{"formula": "Cu3As", "sg": "P63/mmc", "xc": "r²SCAN", "unit cell volume [Å³]": 102.6, "number of atoms in the cell": 8, "volume per atom [Å³]": 12.82}
{"formula": "Ge2SSeTe2", "sg": "#6", "xc": "r2SCAN+rVV10", "cell volume V [Å³]": 171.1, "number of formula units Z": 1}
{"formula": "Ga2AlAs2Sb5", "sg": "#160", "xc": "LDA", "unit cell volume (hexagonal axes, Z = 3) [Å³]": 864.1}
{"formula": "MoCo2Pt", "sg": "#119", "xc": "MACE-MPA-0 (machine-learned potential)", "unit cell volume [Å³]": 104.8, "number of formula units Z": 2, "volume per atom [Å³]": 13.10}